DFT results

At the r2SCAN+rVV10 level, MgInO(PO₄) [Pnnm] shows an elastic shear modulus of 46 GPa and a tensile modulus of 116 GPa.
According to r²SCAN, Gd₃YO₆ [R3̄] has an elastic shear modulus of 59 GPa and a tensile modulus of 155 GPa.
According to r²SCAN, Ag₂HgGeSeS₃ [Cm] has an elastic shear modulus of 15 GPa and a tensile modulus of 42 GPa.
According to r²SCAN, yttrium gallium garnet (Y₃Ga₅O₁₂) has an elastic shear modulus of 90 GPa and a tensile modulus of 230 GPa. In the lab, it shows a shear modulus of 92 GPa (garnet, single crystal, average from measured elastic constants, Brillouin scattering) and a Young's modulus of 235 GPa (garnet, single crystal, average from measured elastic constants, Brillouin scattering).
According to r2SCAN+rVV10, BaGaF₅ [P2₁2₁2₁] has an elastic shear modulus of 29 GPa and a tensile modulus of 74 GPa.
According to r²SCAN, Sc₂CoSi₂ [C2/m] has an elastic shear modulus of 84.2 GPa, a tensile modulus of 205 GPa, a transverse contraction ratio of 0.22, a crystallographic density D_x of 4.24 g/cm3, a hydrostatic bulk modulus of 121 GPa and a universal anisotropy factor A_U of 0.07.
At the r²SCAN level, Hf₃Ge₂ [P4/mbm] shows an elastic shear modulus of 93.0 GPa, a tensile modulus of 229 GPa, a transverse contraction ratio of 0.23, a crystallographic density D_x of 12.1 g/cm3, a hydrostatic bulk modulus of 143 GPa and a universal anisotropy factor A_U of 0.19.
At the r2SCAN+U+rVV10 level, Cs₂V₅O₁₃ [I4mm] shows an elastic shear modulus of 20 GPa and a tensile modulus of 47 GPa.